Formula & Space group & Theory & Result \\
\hline
CrRu2 & C2/m & r²SCAN+rVV10 & cell volume V (Z = 4) 153.5 Å³ \\
Zr3N4 & Fd-3m & revPBE & cell volume V 778.6 Å³; number of formula units Z 8 \\
Cd$_{2}$HgZnSe$_{4}$ & Amm2, No. 38 & r2SCAN meta-GGA & cell volume V 438.1 Å³; number of formula units Z 2 \\
NpCuAsO & P4/nmm & MACE-MPA-0 (machine-learned potential) & cell volume V (8 atoms) 126.3 Å³ \\
Ba2UCoO6 & Fm-3m & GGA-PBEsol & cell volume V 565.4 Å³; number of atoms in the cell 40 \\
Pb$_{4}$Ga$_{4}$GeS$_{12}$ & P$\bar{4}$2$_{1}$c, No. 114 & HSE06 hybrid DFT & cell volume V 1032 Å³; number of atoms in the cell 42 \\
GeSi7C2 & Cm & GFN1-xTB (tight binding) & cell volume V 351.1 Å³; number of formula units Z 2 \\
Sn2Si4CGe5 & P3m1 & PET-OMat-S (machine-learned potential) & cell volume V (Z = 1) 268.1 Å³ \\
LaPdSi & Fdd2, No. 43 & MACE-MPA-0 (machine-learned potential) & cell volume V 544.0 Å³; number of atoms in the cell 24 \\
ZrZn$_{2}$ & P6$_{3}$/mmc, No. 194 & r2SCAN meta-GGA & cell volume V 199.3 Å³; number of formula units Z 4 \\
β-quartz GeO2 & P6222 & rigid-ion Morse (force field) & cell volume V 153.8 Å³; number of atoms in the cell 9; volume per atom 17.09 Å³ \\
Sc$_{2}$NbPd$_{9}$ & P4/mmm, No. 123 & r2SCAN meta-GGA & cell volume V 186.2 Å³; number of formula units Z 1; volume per atom 15.52 Å³ \\